Computed values

compound; symmetry; functional; unit cell volume (12 atoms) [Å³]
ClEuI; Pnma; r²SCAN+rVV10; 354.1